Computed values

* O4SiV2 [No. 62]: r²SCAN+U C_V at 50 K 9.1 J/(mol K), C_V at 100 K 38.5 J/(mol K), C_V at 200 K 90.3 J/(mol K), C_V at 298 K 120.4 J/(mol K), C_V at 600 K 156.1 J/(mol K), C_V at 1000 K 167.3 J/(mol K)